Computed values

InAgSeS in I2₁2₁2₁, hole carriers by HSE06 + spin-orbit coupling -> highest power factor normalised by the relaxation time at room temperature 8.7 ×10¹⁰ W/(m K² s), highest power factor normalised by the relaxation time at 600 K 29 ×10¹⁰ W/(m K² s), highest power factor normalised by the relaxation time at 900 K 47 ×10¹⁰ W/(m K² s)
SrCa2TeO6 in R-3 by DD-r2SCANH -> calculated maximum bandgap in the neighbourhood of the Fermi energy 6.927 eV, calculated E_LUMO − E_HOMO 6.927 eV